First-principles data

crystal	space group	system	method	share of polar phonons in the pure crystal's scattering of electrons at 600 K [%]	electrons' deformation potential [eV]	electronic permittivity, as AMSET was given it
NaInSe2	R-3m	temperature: 600, carriers: electrons, doping: 19	DFT-r2SCAN	96	1.3	6.5